First-principles data

[DFT-PBEsol] cubic Mg4Hf4Cu3AgCd4 (space group P-43m, no. 215): cell volume V = 289.1 Å³, number of atoms in the cell = 16
[DFT (LDA)] LaBi2Pb (space group P4/mmm): cell volume V (Z = 1) = 117.7 Å³
[SevenNet-l3i5 (machine-learned potential)] cubic Hf4CB3 (space group Pm-3m, no. 221): cell volume V = 109.6 Å³, number of atoms in the cell = 8, volume per atom = 13.70 Å³
[PBE+U] orthorhombic Cr2SiO5 (space group Cmc2_1, no. 36): cell volume V (Z = 4) = 395.2 Å³, volume per atom = 12.35 Å³